{"formula": "α-MoSi2", "sg": "I4/mmm", "xc": "DFT (r2SCAN)", "ΔH_f [eV/atom]": -0.47, "measured": "formation enthalpy = -31.48 kcal/mol (298 K)"}
{"formula": "RuTl2Cl2Br4", "sg": "No. 12", "xc": "DFT-PBEsol", "ΔH_f [eV/atom]": -0.72}
{"formula": "GaHg2CuSe2S2", "sg": "No. 1", "xc": "r²SCAN+rVV10+SOC", "ΔH_f [eV/atom]": -0.46}
{"formula": "Fe4O3F5", "sg": "No. 63", "xc": "r²SCAN+U", "∂E_g/∂p [meV/GPa]": -5.8, "theoretical hydrostatic deformation potential of the gap (dE_g/dlnV) [eV]": 0.85, "theoretical direct-gap volume deformation potential a_V [eV]": 0.68, "logarithmic volume derivative of the magnetic moment": 0.12, "inverse volume compressibility [GPa]": 145}
{"formula": "RbFrSe3S", "sg": "No. 8", "xc": "HSE12s", "remark": "doubtful: it includes the strain energy of another functional's geometry", "mixing energy relative to FrRbSe4 and FrRbS4 in the C2/m structure [meV atom⁻¹]": 12.25}
{"formula": "Pt2BaB2", "sg": "No. 139", "xc": "DFT (LDA)", "calculated density [g/cm^3]": 10.85, "decomposition energy (negative if stable) [meV atom⁻¹]": 258, "density of states at the Fermi level [per eV per atom]": 0.27}
{"formula": "cubic Li2Te (111)/trigonal BaMg2As2 (0001) interface", "xc": "r²SCAN+rVV10", "ideal work of separation [J m⁻²]": 1.04, "minimum atom–atom distance between film and substrate [angstrom]": 2.59, "interfacial dipole energy [eV]": -0.875}
{"formula": "Al5V", "sg": "No. 182", "xc": "DFT (r2SCAN)", "DOS(E_F) [per eV per atom]": 0.47}
{"formula": "cubic SrTe (100)/cubic CdTe (110) interface, lattice match 2", "xc": "r²SCAN+rVV10 with HSE06 band edges", "valence band lineup (SrTe measured from CdTe) [eV]": 0.0492, "conduction band lineup (SrTe measured from CdTe) [eV]": 0.956}
{"formula": "In2MgN2", "sg": "No. 166", "case": "at 300 K", "xc": "DFT (r2SCAN)", "frequency below which phonons contribute 50% of κ_L [1/cm]": 68, "frequency below which phonons contribute 90% of κ_L [1/cm]": 154}
{"formula": "C9H3Co2FO6", "sg": "C2/c", "xc": "r²SCAN+rVV10", "∂E_g/∂p [meV/GPa]": -8.3, "theoretical hydrostatic deformation potential of the gap (dE_g/dlnV) [eV]": 0.29, "theoretical direct-gap volume deformation potential a_V [eV]": 0.70, "logarithmic volume derivative of the magnetic moment": 0.03, "inverse volume compressibility [GPa]": 34.6}
{"formula": "SnNi2Mg6", "sg": "No. 71", "xc": "DFT (r2SCAN)", "density of states at the Fermi energy including spin-orbit interaction [per eV per atom]": 0.42}
{"formula": "InZnGeAs3", "sg": "No. 8", "xc": "r²SCAN+SOC", "remark": "The undoped crystal's own electrons and holes change the coefficient by 10 μV/K or more up to 10¹⁹ per cm³ at 300 K, up to 10¹⁹ at 600 K and up to 10²⁰ at 900 K, and the second set's often at heavier doping and lower temperature too. Those values, of which some even have their sign reversed, hang on the gap, and on giving electrons and holes the same relaxation time. r2SCAN usually makes a gap too narrow. HSE06 gives these bands a gap of 0.25 eV", "undoped σ/τ along the least conducting axis at room temperature [×10¹⁸ per Ω m s]": 0.21, "undoped σ/τ along the least conducting axis at 600 K [×10¹⁸ per Ω m s]": 0.80, "undoped σ/τ along the least conducting axis at 900 K [×10¹⁸ per Ω m s]": 1.7}
{"formula": "NbHf3VC5", "case": "(010) film, about 9 Å thick (on the ordered crystal's own axes), with Ta for the outermost Nb", "xc": "DFT-PBEsol", "work function [eV]": 3.87}
{"formula": "Al5InSbAs5", "sg": "No. 25", "xc": "SevenNet-l3i5+D3(BJ) (machine-learned potential)", "atomic volume [Å^3/atom]": 24.7}
{"formula": "G-La2Si2O7", "xc": "DFT (r2SCAN)", "dimensionless Fröhlich coupling strength for electrons": 13.3, "average ħω_LO [meV]": 54}
{"formula": "InMg2AgS4", "sg": "No. 121", "case": "Al replacing Mg (Al_Mg)", "xc": "DD-RSH-CAM", "remark": "further charges may be stable", "transition level ε(+/0) measured from the VBM [eV]": 3.55, "transition level ε(+/0) measured down from the CBM [eV]": 0.06}
{"formula": "TlAgI3", "sg": "P21/m", "xc": "r²SCAN+rVV10", "average Bader volume of Tl [Å^3]": 33.1, "average Bader volume of Ag [Å^3]": 20.7, "average Bader volume of I [Å^3]": 41.3}
{"formula": "FeK2F5", "sg": "No. 12", "xc": "r²SCAN+U shifted to the HSE06 gap", "refractive index in the long-wavelength limit": 1.48, "high-frequency dielectric constant": 2.19, "index of refraction n for 589 nm light": 1.49, "Δn(λ → ∞)": 0.013, "Δn(589 nm)": 0.014, "Abbe value": 53}
{"formula": "GaPt6Ba2Ge", "sg": "No. 166", "xc": "DFT (r2SCAN)", "ΔH_f [eV/atom]": -0.77}
{"formula": "ZnAgSrGe2", "sg": "No. 119", "xc": "DFT (r2SCAN)", "⟨q_Bader⟩(Sr) [e]": 1.40, "⟨q_Bader⟩(Ag) [e]": -0.31, "⟨q_Bader⟩(Zn) [e]": 0.19, "⟨q_Bader⟩(Ge) [e]": -0.64}
{"formula": "ordered CdS0.4Te0.6", "sg": "No. 119", "xc": "SCAN+rVV10", "conduction-band effective mass [mₑ]": 0.09}
{"formula": "Co2S3", "sg": "No. 148", "xc": "DFT (r2SCAN)", "volume magnetization μ_0M [T]": 0.18, "P(E_F) [%]": 28}
{"formula": "SnHfLa", "sg": "No. 129", "xc": "DFT (r2SCAN)", "Hf quadrupolar coupling constant C_Q (absolute value) [MHz]": 33.0, "max. NQR freq. (Hf) [MHz]": 7.04, "electric field gradient V_zz at Sn [×10²¹ V/m²]": 1.93, "η_Q(Sn)": 0.00}
{"formula": "ThGdTe4", "sg": "No. 44", "xc": "r²SCAN+rVV10", "Gd spin moment magnitude (with SOC) [μ_B]": 7.06}
{"formula": "TaRu2Zn", "sg": "P4/mmm", "xc": "DFT (r2SCAN)", "5d orbital population per Ta atom (occupied states)": 3.8, "centre of gravity of the occupied Ta 5d states with respect to the Fermi energy [eV]": -3.18, "4d orbital population per Ru atom (occupied states)": 7.5, "centre of gravity of the occupied Ru 4d states with respect to the Fermi energy [eV]": -2.39, "3d orbital population per Zn atom (occupied states)": 9.9, "centre of gravity of the occupied Zn 3d states with respect to the Fermi energy [eV]": -6.83}
{"formula": "CuCo2Hf", "sg": "No. 123", "xc": "DFT (r2SCAN)", "Co quadrupolar coupling constant C_Q (absolute value) [MHz]": 30.3, "max. NQR freq. (Co) [MHz]": 6.50, "electric field gradient V_zz at Cu [×10²¹ V/m²]": -1.06, "η_Q(Cu)": 0.00, "Cu quadrupolar coupling constant C_Q (absolute value) [MHz]": 5.64, "max. NQR freq. (Cu) [MHz]": 2.82}
{"formula": "Al2Ga2PAs3", "sg": "No. 42", "case": "-0.75% biaxial strain in the (001) plane", "xc": "DFT-PBEsol", "lowest zone-center optical phonon frequency (negative if imaginary) [1/cm]": 85.06}
{"formula": "RhPd2Bi", "sg": "P4/mmm", "xc": "DFT (r2SCAN)", "atomic volume [Å^3/atom]": 16.8}
{"formula": "ZnPd9Mg2", "sg": "No. 123", "xc": "DFT (r2SCAN)", "average Bader volume of Mg [Å^3]": 5.3, "average Bader volume of Pd [Å^3]": 17.5, "average Bader volume of Zn [Å^3]": 11.2}
{"formula": "BaLi2GeTe3S", "sg": "No. 8", "xc": "r²SCAN+rVV10", "distance to the convex hull [meV atom⁻¹]": 38, "crystal binding energy relative to isolated atoms [eV/atom]": 3.62, "calculated density [g/cm^3]": 4.51, "formation energy E_f calculated with spin–orbit coupling (SOC) [eV/atom]": -1.103}
{"formula": "Chevrel-phase Mo3Te4", "xc": "DFT (r2SCAN)", "DOS(E_F) [per eV per atom]": 0.31}